## cubic BaTiO3 in Pm-3m, -4.5% biaxial strain in the (110) plane
DFT-PBEsol results
hole mass (harmonic mean over directions): 0.552 m_e
energy relative to the unstrained cell: 69.33 meV/atom
mean in-plane stress, positive in tension: -21.05 GPa

## BaMo6S8 in R-3
DFT-PBEsol results
density: 5.71 g/cm³
states at Fermi level: 0.65 per eV per atom

## Ce3Sb in Pm-3m, no spin
DFT-PBE results
formation energy: -0.54 eV per atom

## bismuthyl iodide (BiOI) in Pnma
PBEsol+D3 results
hole mass (harmonic mean over directions): 0.864 m_e

## TlSrF3 in P4/nmm
DFT-HSE06 results
computed least direct gap: 5.12 eV
density: 5.70 g/cm³

## potassium isocyanate (KOCN) in Pbcm
DFT-r2SCAN results
magnetic moment: 0.00 μB per atom

## ScRuH3 in Pm-3m, element: H
a learned potential, harmonic, on a structure that the potential relaxed and DFT didn't results
lowest optical phonon at Γ (negative if imaginary) by a learned potential: 133 cm⁻¹
highest phonon at Γ without the LO shift by a learned potential: 1624 cm⁻¹
lowest phonon among the waves that double the cell (negative if imaginary) by a learned potential: -342 cm⁻¹
most imaginary phonon (negative, or 0 if there is none) by a learned potential: -342 cm⁻¹
top of the phonon spectrum by a learned potential: 1903 cm⁻¹

## LaZrBr2 in R3m, sheet, 3 layers
PBE+D3(BJ) results
cleavage energy: 0.34 J/m²

## tr3-calcium disilicide, uniaxially strained by -1.2% along [11-20]
DFT-PBEsol results
remark: doubtful: the k-mesh, or the interpolation on it, may be too coarse
electron-phonon coupling constant λ: 0.159

## LuYO2I2 in Pmma
r2SCAN+rVV10 results
magnetic moment: 0.00 μB per atom

## A15 Mo3Si in Pm-3n
DFT-r2SCAN results
phonon-limited resistivity at 300 K: 13.2 μΩ cm
experiment: resistivity 21.6 μΩ cm (293 K)

## Ta3GeC in Cmcm
DFT-r2SCAN results
computed band gap: 0.00 eV

## molybdenum dihydride (MoH2) in Fm-3m
isotropic Eliashberg theory in r2SCAN results
superconducting temperature by isotropic Eliashberg theory: 11.7 K

## C15 ZrMo2 in Fd-3m, biaxially strained by -2.4% in the (001) plane
DFT-PBEsol results
resistivity times mean free path, ρλ (along c): 10.61 10⁻¹⁶ Ω m²
energy relative to the unstrained cell: 16.28 meV/atom
mean in-plane stress, positive in tension: -6.097 GPa

## TiCoZnAl in F-43m
r2SCAN+rVV10 results
density: 6.35 g/cm³
energy above competing phases: 102 meV/atom
cohesive energy: 4.21 eV/atom

## CsZn4P3 in P4/mmm
r2SCAN+rVV10 results
density: 4.82 g/cm³
energy above competing phases: -50 meV/atom
cohesive energy: 2.69 eV/atom

## Tl2MgF4 in I4/mmm
DFT-r2SCAN results
formation energy: -2.74 eV per atom

## AlBNP in R3m
PBEsol on HSE06 bands + spin-orbit coupling results
electron mobility at 300 K (mean over directions): 507.7 cm²/(V s)
electron mobility at 300 K (in the basal plane): 462.8 cm²/(V s)
electron mobility at 300 K (along c): 597.4 cm²/(V s)
hole mobility at 300 K (mean over directions): 163.0 cm²/(V s)
hole mobility at 300 K (in the basal plane): 237.5 cm²/(V s)

## Hg3S2Se in Imm2
revPBE results
computed band gap: 0.00 eV

## TiVMo2O6 in R3
r2SCAN+U+rVV10 results
energy above competing phases: 25 meV/atom

## Cu3SbS4 in Pmn21
DFT-r2SCAN results
density: 4.73 g/cm³
energy above competing phases: 21 meV/atom
cohesive energy: 3.56 eV/atom
experiment: Cu3SbS4 (famatinite, I-42m): density 4.687 g/cm³ (299 K, X-ray density)

## CdPbSe2 in P-4m2
DFT-PBE results
lowest optical phonon at the zone centre (negative if imaginary): 27.23 cm⁻¹

## GdNb3WC5 in R3m
DFT-r2SCAN results
density: 9.53 g/cm³
energy above competing phases: 88 meV/atom
cohesive energy: 7.36 eV/atom
states at Fermi level: 0.30 per eV per atom

## K2PtO in P4/mmm
DFT-HSE06 results
computed least direct gap: 2.02 eV
density: 3.78 g/cm³

## BaLa2O4 in Pnma
DFT-HSE06 results
computed least direct gap: 4.66 eV
density: 6.36 g/cm³
energy above competing phases: 3 meV/atom

## MgHf2N2Se2 in R-3m
DFT-PBE results
density: 8.13 g/cm³
energy above competing phases: 33 meV/atom
cohesive energy: 5.79 eV/atom

## TlGa2AsSe6 in P1
r2SCAN+rVV10 results
volume: 26.6 Å³ per atom

## FeSi-type ruthenium monosilicide in P2_13
PET-OMat-S (machine-learned potential) results
lowest optical phonon at the zone centre (negative if imaginary): 130.4 cm⁻¹

## ordered Mo0.75W0.25SSe in R3m, ultrathin sheet, 1L nanosheet
r2SCAN+D3(BJ) results
cleavage energy: 0.46 J/m²

## lanthanum oxide fluoride (LaOF) in P-43m
DFT-r2SCAN results
highest vibration at Γ, without the longitudinal shift: 521 cm⁻¹
strongest Raman line between 120 and 400 cm⁻¹: 383 cm⁻¹
scattering efficiency of the strongest Raman line between 120 and 400 cm⁻¹: 175.7 10⁻⁹ per cm and steradian
scattering efficiency of all the Raman lines between 120 and 400 cm⁻¹, longitudinal ones aside: 337.7 10⁻⁹ per cm and steradian
share of the strongest Raman line between 120 and 400 cm⁻¹ in the spectrum's area: 50 %

## Y2InTe6 in I4/mmm
DFT-r2SCAN results
share of sunlight that a flat surface absorbs: 44 %
plasmonic quality −ε1/ε2 at 633 nm: 0.00
reflectance at 633 nm: 52 %
transmittance of daylight through a film 10 nm thick: 64 %

## ternary skutterudite Rh2Ge3S3
DFT-r2SCAN results
volume: 18.0 Å³ per atom